## Au5 Pd1 Zn8 [I-4]
r2SCAN results
imaginary part of the interband dielectric function at 3 eV: 4.7
imaginary part of the interband dielectric function at 5 eV: 4.0

## Hf1 N4 Ti3 [Cmmm]
r2SCAN results
imaginary part of the interband dielectric function at 0.5 eV: 42
imaginary part of the interband dielectric function at 0.75 eV: 10
imaginary part of the interband dielectric function at 1 eV: 5.1
imaginary part of the interband dielectric function at 1.25 eV: 3.8
imaginary part of the interband dielectric function at 1.5 eV: 2.8
imaginary part of the interband dielectric function at 2 eV: 2.0

## Cu1 Hf1 Pd1 Zn1 [F-43m]
r2SCAN results
imaginary part of the interband dielectric function at 3 eV: 10
imaginary part of the interband dielectric function at 5 eV: 11

## Bi1 Mg3 N1 [C2/m]
r2SCAN results
imaginary part of the interband dielectric function at 0.5 eV: 7.9
imaginary part of the interband dielectric function at 0.75 eV: 16
imaginary part of the interband dielectric function at 1 eV: 19
imaginary part of the interband dielectric function at 1.25 eV: 15
imaginary part of the interband dielectric function at 1.5 eV: 13
imaginary part of the interband dielectric function at 2 eV: 10

## Al1 Ge2 Y1 [I4/mmm]
r2SCAN results
imaginary part of the interband dielectric function at 0.5 eV: 37
imaginary part of the interband dielectric function at 0.75 eV: 39
imaginary part of the interband dielectric function at 1 eV: 24
imaginary part of the interband dielectric function at 1.25 eV: 20
imaginary part of the interband dielectric function at 1.5 eV: 18
imaginary part of the interband dielectric function at 2 eV: 24

## La8Ir3PtTe4 [R-3m]
r²SCAN+rVV10 results
imaginary part of the interband dielectric function at 3 eV: 17
imaginary part of the interband dielectric function at 5 eV: 9.3

## As2 Hg1 K1 Rb1 Zn1 [P3m1]
r²SCAN+rVV10 results
imaginary part of the interband dielectric function at 3 eV: 9.3
imaginary part of the interband dielectric function at 5 eV: 4.4

## Mg8 Y1 Zn4 [I4/mmm]
r2SCAN results
imaginary part of the interband dielectric function at 0.5 eV: 107
imaginary part of the interband dielectric function at 0.75 eV: 66
imaginary part of the interband dielectric function at 1 eV: 51
imaginary part of the interband dielectric function at 1.25 eV: 55
imaginary part of the interband dielectric function at 1.5 eV: 43
imaginary part of the interband dielectric function at 2 eV: 27

## SrY4Se5 [C2/m]
r²SCAN+rVV10 results
imaginary part of the interband dielectric function at 0.5 eV: 58
imaginary part of the interband dielectric function at 0.75 eV: 40
imaginary part of the interband dielectric function at 1 eV: 24
imaginary part of the interband dielectric function at 1.25 eV: 9.4
imaginary part of the interband dielectric function at 1.5 eV: 5.2
imaginary part of the interband dielectric function at 2 eV: 2.3

## Pd1 Rh2 Zr1 [P4/mmm]
r2SCAN results
imaginary part of the interband dielectric function at 0.5 eV: 24
imaginary part of the interband dielectric function at 0.75 eV: 39
imaginary part of the interband dielectric function at 1 eV: 36
imaginary part of the interband dielectric function at 1.25 eV: 33
imaginary part of the interband dielectric function at 1.5 eV: 23
imaginary part of the interband dielectric function at 2 eV: 17

## Cu10 Sc1 Y1 [Pmmm]
r2SCAN results
imaginary part of the interband dielectric function at 3 eV: 9.9
imaginary part of the interband dielectric function at 5 eV: 5.5

## Ba2 Cu1 Pt4 Sn3 [P-4m2]
r2SCAN results
imaginary part of the interband dielectric function at 0.5 eV: 69
imaginary part of the interband dielectric function at 0.75 eV: 37
imaginary part of the interband dielectric function at 1 eV: 26
imaginary part of the interband dielectric function at 1.25 eV: 19
imaginary part of the interband dielectric function at 1.5 eV: 16
imaginary part of the interband dielectric function at 2 eV: 14

## Cu3AgAu4 [Pmma]
r2SCAN results
imaginary part of the interband dielectric function at 0.5 eV: 75
imaginary part of the interband dielectric function at 0.75 eV: 27
imaginary part of the interband dielectric function at 1 eV: 15
imaginary part of the interband dielectric function at 1.25 eV: 7.3
imaginary part of the interband dielectric function at 1.5 eV: 4.4
imaginary part of the interband dielectric function at 2 eV: 8.6

## Au2 Ge1 In1 Te4 [I-4]
r²SCAN+rVV10 results
imaginary part of the interband dielectric function at 3 eV: 10
imaginary part of the interband dielectric function at 5 eV: 7.7

## Ge1 Ti1 Y1 [I4/mmm]
r2SCAN results
imaginary part of the interband dielectric function at 0.5 eV: 23
imaginary part of the interband dielectric function at 0.75 eV: 23
imaginary part of the interband dielectric function at 1 eV: 19
imaginary part of the interband dielectric function at 1.25 eV: 15
imaginary part of the interband dielectric function at 1.5 eV: 16
imaginary part of the interband dielectric function at 2 eV: 19

## Ca2 Ge4 Ni3 Zn1 [P-4m2]
r2SCAN results
imaginary part of the interband dielectric function at 0.5 eV: 66
imaginary part of the interband dielectric function at 0.75 eV: 37
imaginary part of the interband dielectric function at 1 eV: 29
imaginary part of the interband dielectric function at 1.25 eV: 20
imaginary part of the interband dielectric function at 1.5 eV: 16
imaginary part of the interband dielectric function at 2 eV: 11

## Ga1 Rh4 Sb3 Sr2 [P-4m2]
r2SCAN results
imaginary part of the interband dielectric function at 0.5 eV: 75
imaginary part of the interband dielectric function at 0.75 eV: 40
imaginary part of the interband dielectric function at 1 eV: 33
imaginary part of the interband dielectric function at 1.25 eV: 24
imaginary part of the interband dielectric function at 1.5 eV: 18
imaginary part of the interband dielectric function at 2 eV: 12

## Nb2 Pt1 Rh1 [I4/mmm]
r2SCAN results
imaginary part of the interband dielectric function at 0.5 eV: 22
imaginary part of the interband dielectric function at 0.75 eV: 17
imaginary part of the interband dielectric function at 1 eV: 20
imaginary part of the interband dielectric function at 1.25 eV: 24
imaginary part of the interband dielectric function at 1.5 eV: 32
imaginary part of the interband dielectric function at 2 eV: 35

## Ca3 Mg1 O1 [Pm-3m]
r2SCAN results
imaginary part of the interband dielectric function at 0.5 eV: 11
imaginary part of the interband dielectric function at 0.75 eV: 4.0
imaginary part of the interband dielectric function at 1 eV: 2.3
imaginary part of the interband dielectric function at 1.25 eV: 1.9
imaginary part of the interband dielectric function at 1.5 eV: 2.7
imaginary part of the interband dielectric function at 2 eV: 10

## Sc5Pd4Si6 [Immm]
r2SCAN results
imaginary part of the interband dielectric function at 3 eV: 15
imaginary part of the interband dielectric function at 5 eV: 8.5

## Ag2 Sn1 Sr5 [I4/mcm]
r2SCAN results
imaginary part of the interband dielectric function at 3 eV: 5.9
imaginary part of the interband dielectric function at 5 eV: 2.8

## Ag1 Al6 Ca2 [C2/m]
r2SCAN results
imaginary part of the interband dielectric function at 3 eV: 15
imaginary part of the interband dielectric function at 5 eV: 3.9

## Ba1 Ga2 In1 Zn1 [Imm2]
r2SCAN results
imaginary part of the interband dielectric function at 3 eV: 18
imaginary part of the interband dielectric function at 5 eV: 5.0

## YPd6Au6 [Immm]
r2SCAN results
imaginary part of the interband dielectric function at 0.5 eV: 103
imaginary part of the interband dielectric function at 0.75 eV: 53
imaginary part of the interband dielectric function at 1 eV: 28
imaginary part of the interband dielectric function at 1.25 eV: 22
imaginary part of the interband dielectric function at 1.5 eV: 18
imaginary part of the interband dielectric function at 2 eV: 17